Simulation summary

r2SCAN gives Li4CaPbP2H2 (C2/m) (periodic 2/2 multilayer) a mean interatomic distance between lead and its 17 nearest neighbouring atoms of 3.203 Å and a mean interatomic distance between calcium and its 17 nearest neighbouring atoms of 3.082 Å.